First-principles data

Q: What does PBEsol+DMFT at 600 K with a fixed double counting give for trigonal Co2Pt (P-3m1, trigonal) (double counting: fixed, kelvin: 600)?
A: The magnetic ions' share of the states at the poorer edge of the gap by DMFT, taken as 0 if there is no gap or a wide band sets it is 0.00 %.

Task: estimate the r2SCAN+DMFT at 600 K with J = 0 eV and a fixed double counting result for rhombohedral C2HfNb (R-3m, rhombohedral) (j: 0.0, double counting: fixed, bands: r2scan, kelvin: 600).
Answer: magnetic ions' share of the states at the poorer edge of the gap by DMFT, taken as 0 if there is no gap or a wide band sets it 0.00 %

Q: What does PBEsol+DMFT at 600 K with U = 6.8 eV and a fixed double counting give for orthorhombic Mn2NZn (Cmcm, orthorhombic) (u: 6.8, double counting: fixed, bands: pbesol, kelvin: 600)?
A: The magnetic ions' share of the states at the poorer edge of the gap by DMFT, taken as 0 if there is no gap or a wide band sets it is 0.00 %.

Task: estimate the r2SCAN+DMFT at 600 K with a fixed double counting result for hexagonal GaNV2 (P63/mmc, hexagonal).
Answer: magnetic ions' share of the states at the poorer edge of the gap by DMFT, taken as 0 if there is no gap or a wide band sets it 0.00 %

Q: What does PBEsol+DMFT at 600 K with J = 0.45 eV give for tetragonal CrNb5O6 (P4/mmm, tetragonal) (j: 0.45, double counting: following, bands: pbesol, kelvin: 600)?
A: The magnetic ions' share of the states at the poorer edge of the gap by DMFT, taken as 0 if there is no gap or a wide band sets it is 0.00 %.

Task: estimate the r2SCAN+DMFT at 600 K with a fixed double counting result for orthorhombic Co4Y3 (Immm, orthorhombic) (double counting: fixed, kelvin: 600).
Answer: magnetic ions' share of the states at the poorer edge of the gap by DMFT, taken as 0 if there is no gap or a wide band sets it 0.00 %

Task: estimate the PBEsol+DMFT at 600 K result for rhombohedral N5Ti8 (R-3m, rhombohedral) (double counting: following, bands: pbesol, kelvin: 600).
Answer: magnetic ions' share of the states at the poorer edge of the gap by DMFT, taken as 0 if there is no gap or a wide band sets it 0.00 %

Task: estimate the PBEsol+DMFT at 600 K with a fixed double counting result for rhombohedral Co8H (R-3m, rhombohedral) (double counting: fixed, bands: pbesol, kelvin: 600).
Answer: magnetic ions' share of the states at the poorer edge of the gap by DMFT, taken as 0 if there is no gap or a wide band sets it 0.00 % and mean lasting moment of the Co atoms by DMFT 0.71 μB